Computed values

Q: What does r2SCAN give for Ca2Ga3Al5 (space group P-4m2)?
A: The 4s orbital population per Ga atom (occupied states) is 1.1, the occupied Ga 4s band centre relative to E$_F$ is -7.14 eV, the 4p orbital population per Ga atom (occupied states) is 2.5, the occupied Ga 4p band centre relative to E$_F$ is -3.59 eV, the 3p orbital population per Al atom (occupied states) is 2.3 and the occupied Al 3p band centre relative to E$_F$ is -3.62 eV.

Task: estimate the r²SCAN + spin-orbit coupling result for holes in chalcopyrite InAlAs2 (space group I-42d).
Answer: peak thermoelectric power factor per relaxation time at 300 K for a thermopower magnitude of 100 μV/K or more 7.4 ×10¹⁰ W/(m K² s) and peak thermoelectric power factor per relaxation time at 600 K for a thermopower magnitude of 100 μV/K or more 33 ×10¹⁰ W/(m K² s)

Q: What does PBEsol give for Fe8Zn (space group I4/mmm)?
A: The K$_0$ is 167 GPa.

Q: What does r²SCAN+rVV10 give for Fm-3m NaH(100) on F-43m CdSe(110)?
A: The ideal work of separation (W$_{sep}$) is 0.46 J m-2, the shortest distance across the interface is 1.83 Å and the interfacial dipole is -2.13 eV.

Q: What does HSE06 give for DyAgSe2 (space group P212121) (remark: 4f levels left out)?
A: The calculated E$_g$ is 2.0 eV.

Q: What does r2SCAN give for Ta$_4$AuC$_2$As (space group #187)?
A: The volume per atom is 15 A^3/atom.

Task: estimate the MACE-MPA-0 (machine-learned potential) result for Cu$_2$ZnSiO$_4$ (space group #12).
Answer: Hill shear modulus 53.90 GPa, polycrystalline Young's modulus (Hill) 142.2 GPa, VRH Poisson's ratio 0.319, polycrystalline longitudinal sound velocity 6.115 km/s, S-wave velocity of the polycrystalline material 3.151 km/s and Θ$_D$ (elastic) 474.1 K

Task: estimate the r2SCAN result for Pt$_2$CuAu (space group #12).
Answer: mean Bader charge on platinum atoms -0.18 e, mean Bader charge on copper atoms 0.43 e and mean Bader charge on gold atoms -0.08 e

Q: What does r2SCAN give for Nb6MnRu5 (space group Immm)?
A: The EFG V$_{zz}$ (Mn) is -0.60 ×10²¹ V/m², the EFG asymmetry (Mn) is 0.27, the Mn NQCC (absolute value) is 4.76 MHz and the highest nuclear quadrupole resonance frequency of manganese is 1.41 MHz.

Task: estimate the r²SCAN with HSE06 band edges result for carbon substituting for phosphorus in ordered BeSnAs$_{1.5}$P$_{0.5}$ (space group #5) (under the most favorable growth conditions for the defect).
Answer: formation energy at the VBM for charge state 0 2.72 eV and formation energy at the VBM for charge state -1 2.74 eV

Task: estimate the HSE06 result for AgV$_2$Br$_6$ (space group #162).
Answer: calculated minimum direct energy gap 1.09 eV

Q: What does r2SCAN give for PdBi (space group #194)?
A: The temperature coefficient of resistivity at 300 K is 0.34 % per K, the 77 K resistivity is 2.5 μΩ·cm, the 8 nm wire resistivity at 300 K along the best of three axes is 23 μΩ·cm, the current-weighted average electron MFP ⟨ℓ⟩ at 300 K is 9.9 nm, the Drude relaxation time at 300 K is 8.8 fs and the electronic part of the thermal conductivity at 300 K derived from the electrical resistivity via the W–F law is 66 W m-1 K-1.